Simulation summary

Ca3LaS4 in Cmmm, orthorhombic | r2SCAN meta-GGA | density: 3.385 g/cm³ | mean distance to the nearest neighbour: 2.856 Å | lattice constant a: 8.150 Å | lattice constant b: 11.51 Å | lattice constant c: 4.052 Å | mean distance from the S site to its 6 nearest neighbours: 2.875 Å
Hf4TiC5 in I4/m, tetragonal | r2SCAN meta-GGA | density: 11.31 g/cm³ | energy above competing phases: 34 meV/atom | cohesive energy: 7.85 eV/atom | states at Fermi level: 0.12 per eV per atom